Simulation summary

Task: estimate the r2SCAN+rVV10 result for CsRbPbSe2 (space group C2/m).
Answer: electric field gradient (EFG) V_zz at cesium nuclei -11.3 ×10²¹ V/m², (V_xx − V_yy)/V_zz at the Cs site 0.05, absolute value of the nuclear quadrupole coupling constant of cesium 0.939 MHz, highest ν_NQR(Cs) 0.201 MHz, electric field gradient (EFG) V_zz at rubidium nuclei -4.05 ×10²¹ V/m² and (V_xx − V_yy)/V_zz at the Rb site 0.05

Task: estimate the r²SCAN result for Ca2MgSnN (space group No. 123).
Answer: spectral extent of optical hyperbolicity 0.54 eV and average interband contribution to Im(ε) in the 800–2500 nm range 7.2

Task: estimate the r²SCAN result for HgZn2Te3 (space group No. 9).
Answer: crystallographic density D_x 6.45 g/cm3, decomposition energy (negative if stable) 6 meV/atom and atomisation energy per atom 2.14 eV/atom

Q: What does r²SCAN give for Y3CBi (space group Pm-3m)?
A: The wavelength of the dip in reflectivity is 540 nm and the R at the reflectance dip is 28 %.

Task: estimate the r2SCAN+SOC result for Fe7Pt (space group Im-3m).
Answer: spin magnetization 2.34 T

Task: estimate the r2SCAN+rVV10 result for Li2Pb2NpO6 (space group No. 147).
Answer: E_hull 63 meV/atom, atomisation energy per atom 5.04 eV/atom, crystallographic density D_x 7.28 g/cm3 and ΔE_f with SOC -2.163 eV/atom

Task: estimate the r²SCAN result for CaCu8Sb4 (space group I4/m).
Answer: DOS at E_F with SOC 0.29 per eV per atom

Task: estimate the r²SCAN result for ScMgZr4 (space group P21/m).
Answer: mean atoms-in-molecules (AIM) basin volume for Sc 14.3 Å³, mean atoms-in-molecules (AIM) basin volume for Mg 9.6 Å³ and mean atoms-in-molecules (AIM) basin volume for Zr 29.0 Å³

Q: What does HSE give for C6H6AgN3O4 (space group No. 14)?
A: The calculated bandgap energy is 4.88 eV.

Q: What does HSE give for ilmenite-type MnNiO3 (-2% (0001) biaxial strain) (remark: without LO-TO splitting)?
A: The highest phonon wavenumber at q = 0 (without LO–TO splitting) is 721 cm-1.

Task: estimate the r²SCAN result for Ag2Se (space group No. 63).
Answer: average partial charge on silver by Bader partitioning 0.30 e and average partial charge on selenium by Bader partitioning -0.60 e

Task: estimate the HSE result for a SrBr2·H2O(100) slab (space group No. 62) (top layer Br, then BrH, from the bulk band edges).
Answer: CBM depth below vacuum 2.08 eV

Q: What does r2SCAN+rVV10 give for CoNiSn2 (space group No. 11) (remark: doubtful: it includes the strain energy of another functional's geometry)?
A: The E_form is 0.13 eV/atom.

Task: estimate the MACE-MPA-0 (machine-learned potential) result for MgCN2 (space group P63/mmc) (+2.25% shear strain between [1-100] and [0001]).
Answer: strain energy 0.190 meV/atom and τ_shear 0.243 GPa

Q: What does r2SCAN+rVV10 give for Y6AsTe2Se3 (space group No. 12)?
A: The interband contribution to ε_2 at 3 eV is 3.4 and the interband contribution to ε_2 at 5 eV is 7.8.

Q: What does r²SCAN give for Ba12Sr3Ca (space group P4/mmm) (remark: metallic, and in good metals electrons carry most of the heat)?
A: The ratio of bulk to shear moduli (K/G) is 2.37, the longitudinal elastic wave velocity (v_l) is 2.19 km s⁻¹, the v_t is 1.14 km s⁻¹, the mean sound velocity v_m is 1.27 km s⁻¹, the T_D is 95 K and the κ_L,min is 0.16 W/m-K.

Task: estimate the r²SCAN result for TaNbFe2B2 (space group No. 38).
Answer: total magnetic moment per atom 0.72 μ_B/atom

Task: estimate the r2SCAN+rVV10 result for C9H12N2O2S (space group P21).
Answer: E_hull 195 meV/atom, atomisation energy per atom 4.66 eV/atom and crystallographic density D_x 1.49 g/cm3

Task: estimate the r²SCAN result for Cu4Zn5 (space group No. 139) (-1% (001) biaxial strain).
Answer: relative change in the (001) interplanar spacing 1.717 %

Task: estimate the r2SCAN+rVV10 result for Ir (100) deposited on cubic CdS (110), coincidence cell 4.
Answer: shortest nearest-neighbor distance across the interface 2.31 Å and interface dipole potential 0.720 eV

Task: estimate the r²SCAN result for a dilute Ga solute in Ti4GeSi7 (space group I212121) (remark: it replaces Ge).
Answer: solution energy referenced to the solute chemical potential at saturation 0.15 eV and relaxation volume ΔV_rel 0.9 Å³ per solute atom

Task: estimate the r2SCAN+U result for monoclinic V2O3.
Answer: elastic shear modulus 98 GPa and Young modulus 255 GPa
Measurements on V2O3 (α-Al2O3 type (trigonal), R-3c) find a shear modulus of 80.18 GPa (single crystal, 273 K, Hill average, ultrasonic pulse).

Task: estimate the r2SCAN+rVV10 result for Fd-3m La2Zr2O7(110) on Cc Cu2GeSe3(010).
Answer: ideal work of separation (W_sep) 0.831 J/m², shortest nearest-neighbor distance across the interface 1.79 Å and interface dipole potential -1.11 eV

Task: estimate the r2SCAN with HSE06 band edges result for a native Cu interstitial (Cu(i)) in Cu2MgO4 (space group No. 88) (remark: further charges may be stable).
Answer: charge-state transition level (+3/+2) referenced to the VBM 0.39 eV, charge-state transition level (+3/+2) under the CBM 1.73 eV, charge-state transition level (+2/+1) referenced to the VBM 1.28 eV and charge-state transition level (+2/+1) under the CBM 0.83 eV

Q: What does r²SCAN give for Ca3Os4Si4 (space group I4/mmm)?
A: The average surface energy γ_avg of the Wulff particle is 0.93 J/m², the dominant facet family's share of the equilibrium crystal shape (ECS) area is 64 %, the flatness of the equilibrium crystal shape is 3.72, the elongation ratio of the Wulff shape is 1, the sphericity Ψ of the equilibrium particle shape is 0.70 and the formation energy of a 5-nanometer particle is -0.368 eV/atom.

Task: estimate the HSE result for Ni7Cu (space group No. 225).
Answer: E_form -0.01 eV/atom

Task: estimate the r2SCAN shifted to the HSE06 gap result for beta-LiAsSe2.
Answer: real part of the refractive index for E ∥ b at 589 nm 3.16, principal refractive index at 589 nm (44° from a) 3.16 and principal refractive index at 589 nm (axis inclined 21° to c) 3.79

Q: What does r2SCAN shifted to the HSE06 gap+SOC give for PbCd2Br6 (space group C2/m)?
A: The refractive index in the long-wavelength limit is 2.09, the optical dielectric constant is 4.37, the RI at 589 nm is 2.18, the optical birefringence (λ → ∞) is 0.083, the birefringence at 589 nm is 0.097 and the ν_d is 16.

Task: estimate the r²SCAN result for CsSr2O6I (space group No. 146).
Answer: E_form -1.85 eV/atom

Q: What does r²SCAN give for a ThCr2Si2-type BaRh2As2(101) slab (top layer As, then Rh)?
A: The mean in-plane tensile surface stress is 0.6 N/m.

Task: estimate the r2SCAN+rVV10 result for Ca(BF4)2 (space group No. 148).
Answer: electric field gradient (EFG) V_zz at calcium nuclei 0.29 ×10²¹ V/m², (V_xx − V_yy)/V_zz at the Ca site 0.00, absolute value of the nuclear quadrupole coupling constant of calcium 0.290 MHz, highest ν_NQR(Ca) 0.062 MHz, electric field gradient (EFG) V_zz at boron nuclei 0.22 ×10²¹ V/m² and (V_xx − V_yy)/V_zz at the B site 0.00

Task: estimate the r²SCAN result for CsCl-type ScZn.
Answer: average on-site force constant of Sc 99 N/m and average on-site force constant of Zn 65 N/m